Calculated properties

ordered Ga₂Ge₀.₅Si₀.₅Te₂ (#156); r²SCAN+rVV10; net magnetic moment μ 0.00 Bohr magnetons per atom
Fe6GaGe (P-6m2); r²SCAN; maximum local moment m_max 2.66 μ_B; magnetization 1.81 T; abs((N_↑ − N_↓)/(N_↑ + N_↓)) at EF 23 %; energy change from FM to the most stable non-FM ordering 61 meV per magnetic atom
Pb₈Sn₇RuTe₁₆ (#8); r²SCAN+rVV10; atomic volume 32.5 Å3/atom
AgScP2O7 (C2), at 300 K; r²SCAN; a-axis lattice thermal conductivity 2.7 W/m-K
Li₄CrOsO₆ (#5); HSE; highest Cr on-site moment magnitude within atom-centered spheres 2.43 μ_B; highest Os on-site moment magnitude within atom-centered spheres 1.45 μ_B; highest O on-site moment magnitude within atom-centered spheres 0.11 μ_B
CaNb₂F₁₂ (#5); r²SCAN and r²SCAN+rVV10; largest linear electro-optic coefficient 0.62 pm/V; max. electro-optic FOM (n³r) 2.13 pm/V; maximum electro-optic figure of merit n³r/ε (ε along the field) 0.37 pm/V
Zr₄RuCu₃ (#123); r²SCAN; ρλ along the worst axis 11.7 ×10⁻¹⁶ Ω m²
Sc₄RhPd₃ (#123); vdW-DF3-opt1; heat of formation -0.96 eV/atom
Ca2Mn9O13 (P-1); r²SCAN+U; occupation n_3d per Mn atom 5.1; centre of gravity of the occupied Mn 3d states with respect to the Fermi energy -4.06 eV; occupation n_2p per O atom 5.2; centre of gravity of the occupied O 2p states with respect to the Fermi energy -4.45 eV
K₃PS₄ (potassium tetrathiophosphate) (#62); r²SCAN+rVV10 (remark: without LO-TO splitting); highest phonon wavenumber at q = 0 (without LO–TO splitting) 569 cm-1
BaPt4Sn12 (Im-3); r²SCAN; electronic density of states N(EF) with SO coupling 0.47 per eV per atom
α-sodium metavanadate (#15), free holes; HSE06 with spin–orbit coupling (remark: The holes are so heavy that they may hop rather than move in bands, which the calculation assumes); peak τ-scaled power factor σS²/τ at 300 K 12 ×10¹⁰ W/(m K² s); peak τ-scaled power factor σS²/τ at 600 K 15 ×10¹⁰ W/(m K² s); peak τ-scaled power factor σS²/τ at 900 K 15 ×10¹⁰ W/(m K² s)
TiVO3 (R-3); r²SCANh; atomic volume 10.3 Å3/atom
Hf2TiSiO8 (Cmm2), -3% biaxial strain in the (001) plane, other dimensions held; GGA-PBEsol (remark: without LO-TO splitting); highest phonon wavenumber at q = 0 (without LO–TO splitting) 916 cm-1
Ce₂Ni₂Sn (#71); r²SCAN; theoretical density 8.12 g cm⁻³
Co₂PtNi (#123); GGA-PBEsol; N(E) within ~0.2 eV of EF 1.048 states/eV per atom; Fermi-surface average of vF 3.285 10⁵ m/s; spin polarization near EF -62.65 %; largest single-site spin moment (m_max) 1.758 μ_B
AgNO₃ (silver nitrate) (#161), free holes; r²SCAN with spin–orbit coupling; S (300 K, doping 1e+18 cm⁻³) 790 uV/K; S (300 K, doping 1e+19 cm⁻³) 592 uV/K; S (300 K, doping 1e+20 cm⁻³) 394 uV/K; S (300 K, doping 1e+21 cm⁻³) 199 uV/K
Cs₂RbScBr₆ (#59); r²SCAN+rVV10; electron effective mass along a 4.0 mₑ; electron effective mass along b 4.5 mₑ; electron mass parallel to the c-axis 5.7 mₑ
Sc₆BiSb₃Te₂ (#5); HSE; calculated band gap 0.00 eV
Pd₆In₅Ga (#65); r²SCAN; atomic volume 17.0 Å3/atom
RbTaTeO6 (P-31c); r²SCAN; energy offset between the first and second valence bands 0.00 eV
Ir5Pd (P4/mmm), on the lattice of Pt5Pd; PET-OMat-S (machine-learned potential); Voigt–Reuss–Hill shear modulus 123.3 GPa; Young's modulus (Voigt–Reuss–Hill average) 309.4 GPa; elastic constant C11 406.7 GPa; elastic constant C12 104.6 GPa; elastic constant C13 135.8 GPa; elastic constant C33 326.8 GPa
diamond cubic Si (Fd-3m), (110) surface, ending in Si over Si; r²SCAN; work function 5.19 eV [measured: work function = 4.7 eV (single crystal, (110) face, clean reconstructed surface)]
Fe(SeO₄)F (#2); r²SCAN+U; single-crystal elastic constant C11 111 GPa; single-crystal elastic constant C12 19.9 GPa; single-crystal elastic constant C13 36.0 GPa; single-crystal elastic constant C22 86.7 GPa; single-crystal elastic constant C23 26.7 GPa; single-crystal elastic constant C33 123 GPa